First-principles data

Calculations on Mn₂Al₅Ge₅ in Cmcm, no. 63 with r2SCAN yield a net magnetic moment of 0.00 μB per formula unit.
Calculations on BaIrSiO₆ in P312, no. 149 with PBEsol+SOC (remark: another spin order may be lower) yield a net magnetic moment of 1.11 μB per formula unit.
With PBEsol, we obtain for MnCo2In in Fm-3m (remark: other calculations of this phase find no net moment) a magnetic moment of 4.33 μB per formula unit.
Calculations on B27-TiB with LDA yield a net moment of 0.00 μB/formula unit.